CsTlMnCl$_{4}$ in P2$_{1}$/m, no. 11 by r2SCAN+U+rVV10 → Curie Weiss temperature -4.2 K
C16H28CuN2O10S4 in P-1 by r2SCAN+rVV10 → Curie Weiss temperature -1.9 K
Sr$_{3}$Fe$_{2}$GeO$_{9}$ in P$\bar{3}$m1, no. 164 by r2SCAN → Curie Weiss temperature 761 K
ZnNiSiO$_{4}$ in Cmcm, no. 63 by r2SCAN+U → Curie Weiss temperature -14 K
ZnCo3O7 in R-3 by r2SCAN+U → Curie Weiss temperature -65 K
Sr$_{2}$FeAs$_{2}$O$_{6}$ in C2/m, no. 12 by r2SCAN+U → Curie Weiss temperature 2.8 K
Sr2NiRhO6 in Fm-3m by r2SCAN+U → Curie Weiss temperature 199 K
Na$_{4}$Y$_{3}$CrS$_{8}$ in R$\bar{3}$m, no. 166 by r2SCAN → Curie Weiss temperature -19 K